Simulation summary

| crystal | space group | functional | result |
|---|---|---|---|
| Sn₂Si₃CGe₄ | R3m, No. 160 | LAK | cell volume V (hexagonal axes) 677.7 Å³; number of formula units Z 3 |
| Ca₆PbO₈ | Fm-3m, No. 225 | r²SCAN | cell volume V (Z = 4) 882.0 Å³ |